Computed values

Within HISS, Ba$_{2}$Mg$_{3}$In (R-3m, no. 166) is found to have a cell volume (hexagonal axes, Z = 3) of 595.2 Å³. FeCr$_{2}$O$_{4}$ (Fd-3m, no. 227) was studied in revPBE, where its unit cell volume equals 603.7 Å³, its number of formula units Z equals 8 and its volume per atom equals 10.78 Å³. Within r²SCAN+rVV10, Hf3Ru2Pd (P4/mmm) is found to have a unit cell volume of 102.7 Å³, a number of formula units Z of 1 and a volume per atom of 17.12 Å³. Ba$_{2}$ZnSn$_{2}$ (C2/m, no. 12) was studied in r²SCAN, where its cell volume equals 665.4 Å³ and its number of atoms in the cell equals 20. Within r²SCAN, Sc$_{2}$NiGa$_{5}$ (I4/mmm, no. 139) is found to have a unit cell volume of 255.4 Å³ and a number of atoms in the cell of 16. C11b Cr2Al (I4/mmm) was studied in r²SCAN, where its conventional cell volume (Z = 2) equals 74.10 Å³. Within r²SCAN, LiGaO$_{2}$ (P3m1, no. 156) is found to have a unit cell volume of 44.03 Å³ and a number of atoms in the cell of 4. Within SevenNet-l3i5 (machine-learned potential), half-Heusler YNiBi is found to have a volume of the unit cell (Z = 4) of 274.1 Å³ and a volume per atom of 22.84 Å³. Within r²SCAN, Cr$_{2}$V$_{3}$O$_{12}$ (Pbcn, no. 60) is found to have a volume of the unit cell (68 atoms) of 972.4 Å³. Within LAK, CsSmGeSe$_{4}$ (P2$_{1}$2$_{1}$2$_{1}$, no. 19) is found to have a conventional cell volume (Z = 4) of 928.2 Å³. Mg$_{6}$NiRh$_{5}$ (Immm, no. 71) was studied in r²SCAN, where its volume of the unit cell (Z = 2) equals 349.9 Å³. Ag$_{2}$Cu$_{2}$Pd (Amm2, no. 38) was studied in r²SCAN, where its cell volume V (20 atoms) equals 290.8 Å³ and its volume per atom equals 14.54 Å³. Sc$_{5}$Ir$_{4}$Ga (P4/mmm, no. 123) was studied in vdW-DF2, where its unit cell volume (10 atoms) equals 183.4 Å³ and its volume per atom equals 18.34 Å³. Within r²SCAN+rVV10, In$_{2}$AlAsSe$_{3}$ (P222$_{1}$, no. 17) is found to have a volume of the conventional unit cell of 383.0 Å³ and a number of formula units Z of 2. Within MACE-MPA-0 (machine-learned potential), coloradoite (HgTe) is found to have a cell volume (Z = 4) of 296.5 Å³ and a volume per atom of 37.07 Å³. Within r²SCAN+U+rVV10, CuGeO$_{3}$ (P-1, no. 2) is found to have a volume of the conventional unit cell of 98.00 Å³ and a number of formula units Z of 2. Within revPBE, Ca$_{2}$Mg$_{5}$Si$_{8}$O$_{22}$(OH)$_{2}$ (C2/m, no. 12) is found to have a conventional cell volume of 975.0 Å³ and a number of formula units Z of 2. Zr$_{3}$NbC$_{4}$ (Cmmm, no. 65) was studied in HSE, where its unit cell volume (Z = 2) equals 197.7 Å³. BeGeAs$_{2}$ (I-42d, no. 122) was studied in r²SCAN+rVV10, where its unit cell volume equals 313.4 Å³ and its number of formula units Z equals 4. Within GGA-PBEsol, SrAl$_{6}$Si$_{4}$ (R-3c, no. 167) is found to have a unit cell volume (hexagonal axes) of 1194 Å³ and a number of formula units Z of 6. La$_{2}$Sb$_{2}$TeS (P4mm, no. 99) was studied in r²SCAN+rVV10, where its unit-cell volume equals 173.2 Å³, its number of atoms in the cell equals 6 and its volume per atom equals 28.87 Å³. Within optB86b-vdW, B2 CoGa is found to have a cell volume (2 atoms) of 23.28 Å³. CuBS$_{2}$ (P2$_{1}$/c, no. 14) was studied in r²SCAN+rVV10, where its conventional cell volume (16 atoms) equals 275.0 Å³. Within PET-OMat-S (machine-learned potential), NpB$_{2}$ (P6/mmm, no. 191) is found to have a cell volume V (Z = 1) of 32.55 Å³.